Calculated properties

r²SCAN with spin–orbit coupling predicts that electrons in CsCd(NO2)3 in R3 (remark: The electrons are so heavy that they may hop rather than move in bands, which the calculation assumes) has a maximum PF/τ at 300 K of 8.7 ×10¹⁰ W/(m K² s), a maximum PF/τ at 600 K of 7.7 ×10¹⁰ W/(m K² s) and a maximum PF/τ at 900 K of 6.2 ×10¹⁰ W/(m K² s).